Simulation summary

| Crystal | Space group | System | Method | Remark | Result |
|---|---|---|---|---|---|
| Sr2NCl3 | C2/m, monoclinic | - | HSE06 hybrid DFT | - | calculated VBM–CBM gap 2.1 eV |
| Sr2Ge3Se8 | C2/m, monoclinic | P = 4 GPa | HSE06 hybrid DFT | - | calculated minimum direct band gap 0.473 eV |
| film of Na2O (111) on Al5C3N (0001) | - | - | r²SCAN+rVV10 with HSE06 band edges | - | valence band offset ΔEv (positive if lower in Al5C3N) -1.54 eV; conduction band offset ΔEc (positive if lower in Al5C3N) -0.25 eV |
| Fe3Pd4Cu(103) slab | P4/mmm, tetragonal | - | r2SCAN meta-GGA | - | specific surface energy 1.8 J/m2 |
| GeMoO4 | I4_1md, tetragonal | - | r²SCAN+U | - | elastic constant C11 490 GPa; elastic constant C12 36.1 GPa; elastic constant C13 167 GPa; elastic constant C33 529 GPa; elastic constant C44 94.3 GPa; elastic constant C66 52.4 GPa |
| NdYCl3 | C2/m, monoclinic | - | r²SCAN+rVV10 | - | formation energy -2.2 eV atom⁻¹ |
| YTi2 | Cmcm, orthorhombic | - | r2SCAN meta-GGA | The state that began with all its spins parallel has lost its moments, and lies 20 meV per spin above this order in r2SCAN, which is far less than parallel spins do in the model. So its spins don't follow the model, and none of these values can be relied on | paramagnetic Curie temperature θp -396 K |
| KSnAs | P6_3mc, hexagonal | - | r²SCAN+rVV10 | - | hole effective mass mh* in the (001) plane 1.8 m0; effective hole mass along the crystallographic c axis 0.16 m0 |
| SiO2 (100) (P4_12_12)/NdSe2 (100) | - | - | r²SCAN+rVV10 | - | d_min (film–substrate) 2.16 Å |
| BaSrZrSnO6 | F-43m, cubic | - | r2SCAN meta-GGA | - | energy above the convex hull 20 meV per atom; cohesive energy per atom 6.02 eV atom⁻¹; volumetric mass density 6.24 g/cm3; E_form (SOC) -3.031 eV atom⁻¹ |
| CaMn3Br8 | R-3m, rhombohedral | - | r²SCAN+U+rVV10 | - | in-plane (ab) electron effective mass 1.4 m0 |
| indium β-alumina (InAl11O17) | - | - | r2SCAN meta-GGA | - | conduction-band effective mass 1.60 m0 |
| C19H13N3 | P-1 | - | r2SCAN meta-GGA | - | r2SCAN band gap without spin-orbit coupling 2.97 eV |
| SrPd6Sn4 | P-6m2, hexagonal | - | r2SCAN meta-GGA | - | reflectivity (450 nm) 50 %; reflectivity (550 nm) 52 %; reflectivity (633 nm) 52 %; reflectivity (650 nm) 53 % |
| alpha-NiMoO4(11-1) slab | - | terminated by 3 O, with Mo beneath | r²SCAN+U | - | magnetic moment within the atomic spheres of the uppermost Ni atoms 1.64 Bohr magnetons |
| SrY4Si3O13 | P-6, hexagonal | - | r2SCAN meta-GGA | - | shear modulus 62 GPa; E-modulus 162 GPa |
| Sr2HfO4 | P42/ncm | - | r2SCAN meta-GGA | - | dominant Raman mode frequency 591 cm^-1; area % of the strongest Raman peak 16; Raman efficiency of the strongest peak 28 ×10⁻⁹ per cm per sr; total Raman scattering efficiency 180 ×10⁻⁹ per cm per sr; ⟨ε∞⟩ 3.76 |
| SrTi2Nb2O6 | P4/mmm | - | r2SCAN meta-GGA | - | mean atomic volume 12 Å^3/atom |
| Mn2WGa | Fm-3m, cubic | - | r2SCAN meta-GGA | - | Js 1.09 T; spin polarization P at the Fermi energy -15 % |
| CsLi(NH2)2 | P6_222, hexagonal | - | r2SCAN meta-GGA | signs depend on the cell's orientation | optical-phonon contribution to the Pockels tensor element r41 0.94 pm/V |
| CaInSn | P6_3/mmc, hexagonal | P = 1.5 GPa | DFT (PBEsol) | - | density of states within about 0.2 eV of the Fermi energy 0.337 states/eV per atom |
| CuAuGa2Te4 | I-4, tetragonal | - | r²SCAN and r²SCAN+rVV10 | - | maximum polar LO phonon wavenumber 218 cm^-1 |
| Sm2Ta3O8S2 | Pbam, orthorhombic | - | r2SCAN meta-GGA | - | formation energy -3.1 eV atom⁻¹ |
| B33 HfPt | Cmcm, orthorhombic | - | r2SCAN meta-GGA | - | root-mean-square displacement of Hf along one axis at 298 K 0.069 Å; root-mean-square displacement of Pt along one axis at 298 K 0.072 Å |